At the r2SCAN meta-GGA level, monoclinic Pd2Pt3Cu2 [#12] shows a Pd 4d electron count per atom (filled states) of 9.3, a DOS-weighted average of E − EF over occupied Pd 4d states of -2.62 eV, a Pt 5d electron count per atom (filled states) of 9.0, a DOS-weighted average of E − EF over occupied Pt 5d states of -3.33 eV, a Cu 3d electron count per atom (filled states) of 9.8 and a DOS-weighted average of E − EF over occupied Cu 3d states of -2.18 eV.

According to r2SCAN meta-GGA, monoclinic Ca3Au4Sb2 [#12] has an Au 5d electron count per atom (filled states) of 9.8, a DOS-weighted average of E − EF over occupied Au 5d states of -4.39 eV, a Sb 5s electron count per atom (filled states) of 1.8, a DOS-weighted average of E − EF over occupied Sb 5s states of -9.39 eV, a Sb 5p electron count per atom (filled states) of 4.4 and a DOS-weighted average of E − EF over occupied Sb 5p states of -2.56 eV.

At the r2SCAN meta-GGA level, monoclinic KV2SbO8 [#12] shows a Sb 5p electron count per atom (filled states) of 1.0, a barycentre of the filled part of the Sb 5p band referenced to the valence band edge Ev of -4.88 eV, an O 2p electron count per atom (filled states) of 4.9 and a barycentre of the filled part of the O 2p band referenced to the valence band edge Ev of -2.02 eV.

According to r2SCAN meta-GGA, tetragonal SrZn2Ge2 [#139] has a Zn 3d electron count per atom (filled states) of 10, a DOS-weighted average of E − EF over occupied Zn 3d states of -7.56 eV, a Ge 4s electron count per atom (filled states) of 1.8, a DOS-weighted average of E − EF over occupied Ge 4s states of -8.20 eV, a Ge 4p electron count per atom (filled states) of 3.4 and a DOS-weighted average of E − EF over occupied Ge 4p states of -2.93 eV.

At the r2SCAN meta-GGA level, triclinic Sr2Ru3O10 [#2] shows a Ru 4d electron count per atom (filled states) of 5.5, a barycentre of the filled part of the Ru 4d band referenced to the valence band edge Ev of -4.89 eV, an O 2p electron count per atom (filled states) of 4.9 and a barycentre of the filled part of the O 2p band referenced to the valence band edge Ev of -3.63 eV.

At the r²SCAN+rVV10 level, monoclinic SrAgMnTe3 [#11] shows an Ag 4d electron count per atom (filled states) of 9.9, a DOS-weighted average of E − EF over occupied Ag 4d states of -4.53 eV, a Mn 3d electron count per atom (filled states) of 5.4, a DOS-weighted average of E − EF over occupied Mn 3d states of -3.48 eV, a Te 5s electron count per atom (filled states) of 1.9 and a DOS-weighted average of E − EF over occupied Te 5s states of -11.09 eV.

At the r²SCAN+rVV10 level, monoclinic TlIn5S6 [#11] shows a Tl 6s electron count per atom (filled states) of 1.9, a barycentre of the filled part of the Tl 6s band referenced to the valence band edge Ev of -4.30 eV, a Tl 6p electron count per atom (filled states) of 0.9, an In 5s electron count per atom (filled states) of 1.0, a barycentre of the filled part of the In 5s band referenced to the valence band edge Ev of -5.67 eV and an In 5p electron count per atom (filled states) of 1.6.

At the r2SCAN meta-GGA level, orthorhombic La2CuSnS5 [#36] shows a La 5d electron count per atom (filled states) of 1.8, a La 4f electron count per atom (filled states) of 0.2, a DOS-weighted average of E − EF over occupied La 4f states of -2.46 eV, a Cu 3d electron count per atom (filled states) of 9.7, a DOS-weighted average of E − EF over occupied Cu 3d states of -2.28 eV and a Sn 5s electron count per atom (filled states) of 1.6.

According to r2SCAN meta-GGA, HfTi2GaC [P4/mmm] has a Hf 5d electron count per atom (filled states) of 3.1, a DOS-weighted average of E − EF over occupied Hf 5d states of -2.81 eV, a Ti 3d electron count per atom (filled states) of 2.8, a DOS-weighted average of E − EF over occupied Ti 3d states of -2.13 eV, a Ga 4s electron count per atom (filled states) of 1.2 and a DOS-weighted average of E − EF over occupied Ga 4s states of -7.08 eV.

At the r2SCAN meta-GGA level, hexagonal MgAuIn [#189] shows an Au 5d electron count per atom (filled states) of 9.7, a DOS-weighted average of E − EF over occupied Au 5d states of -5.21 eV, an In 5s electron count per atom (filled states) of 1.5, a DOS-weighted average of E − EF over occupied In 5s states of -5.81 eV, an In 5p electron count per atom (filled states) of 2.8 and a DOS-weighted average of E − EF over occupied In 5p states of -3.35 eV.

According to r²SCAN+rVV10, SnGe2Se2S [Cmc21] has a Se 4p electron count per atom (filled states) of 4.4, a barycentre of the filled part of the Se 4p band referenced to the valence band edge Ev of -2.83 eV, a S 3p electron count per atom (filled states) of 4.5 and a barycentre of the filled part of the S 3p band referenced to the valence band edge Ev of -3.21 eV.

At the r2SCAN meta-GGA level, hexagonal ReIr3 [#194] shows a Re 5d electron count per atom (filled states) of 5.9, a DOS-weighted average of E − EF over occupied Re 5d states of -4.12 eV, an Ir 5d electron count per atom (filled states) of 7.8 and a DOS-weighted average of E − EF over occupied Ir 5d states of -4.39 eV.